Computed values

PET-MAD-S 1.6 (machine-learned potential) predicts that BaRuP in P4/nmm has a cell volume V of 161.8 Å³ and a number of formula units Z of 2.
r²SCAN gives YZrAu6 in Pmm2 a cell volume V (8 atoms) of 152.1 Å³.